Simulation summary

Formula, Space group, Case, Theory, Remark, Result
Y2TiPt4Ge3, "P-4m2, No. 115", -, DFT (r2SCAN), -, (ρλ)_max (worst transport axis) 26.8 ×10⁻¹⁶ Ω m²; current spin polarisation P 5 %
orthorhombic PbZrO3, -, "lead 4f core state, reference: lead, in space group 225", DFT (r2SCAN), -, core-level binding energy referenced to the VBM 136.58 eV; core-electron binding energy shift (ΔCEBE) -0.32 eV; initial-state shift -1.86 eV; BE shift due to core-hole screening 1.54 eV
In7N6As, "P1, No. 1", "neutral N-site vacancy (site 3 of 6), 28-atom cell", DFT (r2SCAN), -, DOS within ~0.4 eV of EF 0.141 states/eV per atom
Ag3FeV2O8, "C2/c, No. 15", -, r2SCAN+U, -, net magnetic moment μ 0.0 μB per atom
NaNbO2, "P6_3/mmc, No. 194", -, DFT (r2SCAN), -, ratio of bulk modulus to shear modulus 1.45; longitudinal sound velocity 7.44 km/s; shear wave velocity 4.46 km/s; average sound velocity 4.93 km/s; Debye characteristic temperature 662 K; minimal lattice thermal conductivity (k_min) 1.9 W m-1 K-1
klebelsbergite (Sb4O4(SO4)(OH)2), -, "substitutional F impurity at the O site, site 4a at 0.12 0.49 0.59, in equilibrium with the phases into which the crystal would decompose", r2SCAN with HSE06 band edges, further charges may be stable, defect formation energy at mid-gap 0.89 eV
Ca8Mg8GeO4(AsO4)7F8 (100) surface, "C2, No. 5", -, DFT (r2SCAN), -, γ_surf 1.0 J m⁻²
KYS2, "R-3m, No. 166", p-type carriers, r2SCAN+SOC, -, maximum power factor per unit relaxation time (PF/τ) at 300 K 9.0 ×10¹⁰ W/(m K² s); maximum power factor per unit relaxation time (PF/τ) at 600 K 23 ×10¹⁰ W/(m K² s); maximum power factor per unit relaxation time (PF/τ) at 900 K 44 ×10¹⁰ W/(m K² s)
"rhombohedral Al2O3(0001)/PtS(112) junction, fit 2", -, -, r2SCAN+rVV10 with HSE06 band edges, -, ΔEv (Al2O3 relative to PtS) -1.63 eV; ΔEc (Al2O3 relative to PtS) 5.00 eV
RuGe, "P6/mmm, No. 191", -, DFT (LDA), -, volume per atom 16 Å³/atom
AuAlS2, "I-42d, No. 122", -, TASK, -, electron band mass 0.25 m_e
Hf2CrZn, P4/mmm, on the lattice of Ti2CrZn, DFT (r2SCAN), -, C13 193.5 GPa; C33 281.4 GPa; C44 66.76 GPa; Poisson's ratio (Voigt–Reuss–Hill average) 0.365; isotropic aggregate VP 4.951 km/s; transverse elastic wave velocity in the polycrystal 2.280 km/s
CrCo5Pt6, Immm, -, r2SCAN+SOC, -, net spin magnetization 0.63 T
Sr8Fe3N8, C2/m, "(100) surface, ending in half a plane of Sr over N and Sr", DFT (r2SCAN), -, work function Φ 2.4 eV
β1-Cu3Al, Fm-3m, dilute Bi solute, DFT (r2SCAN), it replaces Al; with a chemical potential of -0.61 eV for the replaced atom, heat of solution with respect to the pure elemental solute 2.01 eV
cation-ordered wurtzite Zn3WN4, -, -, DFT (r2SCAN), -, electron density-of-states effective mass 1.39 m_e; density of states effective mass of holes mdh 1.46 m_e; smallest splitting between the lowest and next conduction bands near the conduction band minimum 0.00 eV; smallest principal value of the conduction-band effective mass tensor 1.00 m_e; effective electron mass mn* in the direction of largest mass 1.46 m_e; energy separation between the CBM and the opposite-spin conduction band edge 0.00 eV